DFT results

SrZnF4 [P2_1/c, #14] by r²SCAN → Sr-site Vzz 5.84 ×10²¹ V/m², quadrupole asymmetry parameter for strontium 0.26, Sr quadrupolar coupling magnitude 43.1 MHz, highest Sr NQR frequency 7.14 MHz, Zn-site Vzz 1.06 ×10²¹ V/m², quadrupole asymmetry parameter for zinc 0.96